First-principles data

| Crystal | Symmetry | Method | Remark | Total magnetic moment per formula unit [μB] |
|---|---|---|---|---|
| IrNi₂Cu | Cmcm | optB88-vdW | another spin order may be lower | 0.53 |
| Cu2CoSn | Fm-3m | DFT (LDA) | other calculations of this phase find no net moment | 0.82 |